Computed values

r2SCAN+rVV10 with HSE06 band edges gives F at the S position (F<sub>S</sub>) in PtS<sub>2</sub> [R-3m] (Δμ at the growth limit of lowest defect ΔH<sub>f</sub>) an energy of defect formation with the Fermi level at the gap centre of 1.08 eV.
hybrid DFT (HSE06) predicts that MnNpBr5 [C2/c] has a calculated E<sub>g</sub>^dir of 3.56 eV.